Computed values

With r2SCAN meta-GGA, we obtain for LiSr2Fe2N3 [C2/c] (at 300 K) a median free path (heat carriers) of 28 nm, a median speed (heat carriers) of 2.9 km/s and a median lifetime (heat carriers) of 9.3 ps.
Calculations on Eu incorporated on the Li sublattice (Eu_Li) in lithium thallium titanium sulfide Li3TlTiS4 [#215] (growth conditions most conducive to defect formation) with r2SCAN+rVV10 with HSE06 band edges yield a formation energy with Fermi level at valence band top (charge +2) of -1.14 eV, a formation energy with Fermi level at valence band top (charge +1) of -0.69 eV, a formation energy with Fermi level at valence band top (charge 0) of 1.92 eV and a formation energy with Fermi level at valence band top (charge -1) of 5.13 eV.